Calculated properties

Within OFR2, SrPd₃Au₂ (space group Cmmm) is found to have a cell volume V (Z = 2) of 230.7 Å³.
TiPt₆Zn (space group P4/mmm) was studied in r²SCAN, where its cell volume V (Z = 1) equals 119.4 Å³.
Sb₄O₃ (space group R3̄m) was studied in r2SCAN+rVV10, where its cell volume V (hexagonal axes) equals 416.7 Å³, its number of formula units Z equals 3 and its volume per atom equals 19.84 Å³.
Y2AlCo3 (space group R-3m) was studied in MACE-MPA-0 (machine-learned potential), where its cell volume V (hexagonal axes) equals 290.8 Å³ and its number of atoms in the cell equals 18.
Within r2SCAN+D3(BJ)-ATM, Ti₂TaNbCu₈ (space group C2/m) is found to have a cell volume V (24 atoms) of 313.6 Å³ and a volume per atom of 13.07 Å³.
Within r²SCAN, ScTaN₂ (space group R3m) is found to have a cell volume V (hexagonal axes) of 131.5 Å³ and a number of atoms in the cell of 12.
La4Os12Ir3As49 (space group R-3) was studied in GGA-PBEsol, where its cell volume V (hexagonal axes, Z = 3) equals 3762 Å³.
Within GGA-PBEsol, Mn₄Co₅ (space group I4/mmm) is found to have a cell volume V (Z = 2) of 197.0 Å³.
Within GGA-PBEsol, MoNi₂Si₃ (space group R3m) is found to have a cell volume V (hexagonal axes) of 243.5 Å³ and a number of formula units Z of 3.
Within GFN1-xTB (tight binding), SnGe3 (space group P3m1) is found to have a cell volume V of 104.6 Å³ and a number of formula units Z of 1.
Within r2SCAN+D4, H₃SI (space group R3m) is found to have a cell volume V (hexagonal axes) of 267.8 Å³, a number of atoms in the cell of 15 and a volume per atom of 17.85 Å³.
Within r2SCAN+U, Bi5Cu2O12 (space group C2/m) is found to have a cell volume V of 508.8 Å³ and a number of atoms in the cell of 38.
Within PET-MAD-S 1.6 (machine-learned potential), BaSrNiAsO₆ (space group F4̄3m) is found to have a cell volume V of 465.3 Å³ and a number of atoms in the cell of 40.
Within r2SCAN+U, LiMnAsO₄ (space group Pc) is found to have a cell volume V (Z = 2) of 183.8 Å³.
Within HSE, Ca₂TeO (space group P4/mmm) is found to have a cell volume V of 98.92 Å³ and a number of atoms in the cell of 4.
MnFePtNi (space group Pmmm) was studied in PET-OMat-S (machine-learned potential), where its cell volume V equals 51.74 Å³ and its number of atoms in the cell equals 4.